compound	space group	functional	result
In₂B₃As₂Sb₃	Imm2, no. 44	SCAN+rVV10	unit cell volume 434.5 Å³; number of formula units Z 2; volume per atom 21.72 Å³
CsSe₃Cl	R3m, no. 160	AM05	cell volume V (hexagonal axes) 646.3 Å³; number of atoms in the cell 15
ZrCoSi	Pnma, no. 62	HSE06	cell volume V 173.8 Å³; number of formula units Z 4
Ca₈La₄Ni₃Ti₆N₁₈	I4/mmm, no. 139	r²SCAN	unit-cell volume 1147 Å³; number of atoms in the cell 78